[r2SCAN] VPtAl2 (#123), Au incorporated on the Pt sublattice, 1 in every 8 substituted: ΔE_sub = 1.29 eV
[r2SCAN+rVV10] kalicinite (potassium acid carbonate): single-axis rms displacement u_rms (K, 298 K) = 0.138 Å, single-axis rms displacement u_rms (H, 298 K) = 0.172 Å, single-axis rms displacement u_rms (C, 298 K) = 0.126 Å, single-axis rms displacement u_rms (O, 298 K) = 0.149 Å
[r2SCAN] CaY2ZrO6 (#146): average volume per atom = 14.1 A^3/atom
[HSE06+SOC] Ba3Sb2P (#189), valence-band holes: thermopower at 300 K for a doping level of 1e+18 cm⁻³ = 431 μV K⁻¹, thermopower at 300 K for a doping level of 1e+19 cm⁻³ = 239 μV K⁻¹, thermopower at 300 K for a doping level of 1e+20 cm⁻³ = 87 μV K⁻¹, thermopower at 300 K for a doping level of 1e+21 cm⁻³ = 18 μV K⁻¹